First-principles data

LDA gives GeMgO4Pb (Pmc21) (remark: doubtful: the cell isn't fully relaxed) a unit cell volume (Z = 2) of 173.4 Å³.

rev-vdW-DF2 gives Bi3Rh (Pnma) a unit cell volume (16 atoms) of 436.6 Å³.

PET-OMAD-S (machine-learned potential) predicts that Hg8SSe7 (P3m1) has a unit cell volume of 454.0 Å³ and a number of atoms in the cell of 16.

PBE predicts that Ni (Fd-3m) has a unit cell volume (24 atoms) of 275.4 Å³.

HSE06 gives Al7As7InSb (Cm) a unit cell volume of 774.6 Å³ and a number of atoms in the cell of 32.

PBE predicts that GeO4Sn (Cmmm) has a unit cell volume (12 atoms) of 133.9 Å³ and a volume per atom of 11.16 Å³.

PET-OMAD-S (machine-learned potential) gives LaO4Ta (I41/amd) a unit cell volume (24 atoms) of 402.5 Å³.

LDA predicts that NTi4 (Cmmm) has a unit cell volume of 138.2 Å³, a number of formula units Z of 2 and a volume per atom of 13.82 Å³.

PET-OMat-S (machine-learned potential) gives CuGdSi (P4/nmm) a unit cell volume (Z = 2) of 112.9 Å³.

PBE predicts that CaHo5IO12 (P1) has a unit cell volume of 263.7 Å³ and a number of atoms in the cell of 19.

SevenNet-l3i5 (machine-learned potential) gives Sb3SiTi2 (P-4m2) a unit cell volume (6 atoms) of 119.5 Å³.

PBEsol gives Mg3ZnGa2Al3 (P-62m) a unit cell volume of 161.1 Å³ and a number of formula units Z of 1.

MACE-MPA-0 (machine-learned potential) gives AlN3ScY (I4mm) a unit cell volume (Z = 2) of 144.2 Å³ and a volume per atom of 12.02 Å³.

r²SCAN gives Ca2GeSi2Tb3 (Cmcm) a unit cell volume (Z = 4) of 821.1 Å³.

r²SCAN+rVV10 gives Bi31GdO16Se32 (P4mm) a unit cell volume (Z = 1) of 1906 Å³ and a volume per atom of 23.83 Å³.

PBEsol predicts that CuSnTi2 (P4/mmm) has a unit cell volume of 64.02 Å³ and a number of atoms in the cell of 4.

r²SCAN+SOC gives AlCaGe2In (P3m1) a unit cell volume of 116.8 Å³, a number of formula units Z of 1 and a volume per atom of 23.37 Å³.

r²SCAN gives CoRhTe4 (P21/c) a unit cell volume (12 atoms) of 270.8 Å³.

r²SCAN+rVV10 predicts that As2CaMgO7 (C2) has a unit cell volume (Z = 2) of 278.7 Å³.

PBEsol predicts that Co3CuNiRu3 (Pmm2) has a unit cell volume of 93.76 Å³, a number of atoms in the cell of 8 and a volume per atom of 11.72 Å³.

PBEsol predicts that carobbiite (FK) has a unit cell volume of 149.7 Å³ and a number of atoms in the cell of 8.

PBEsol predicts that LaLuMgO4 (I4mm) has a unit cell volume of 172.1 Å³ and a number of formula units Z of 2.

PBE predicts that Co6MoW (P-6m2) has a unit cell volume (8 atoms) of 92.16 Å³.

r²SCAN gives BiO16Rb4Sr4V3 (P-1) a unit cell volume (56 atoms) of 933.0 Å³.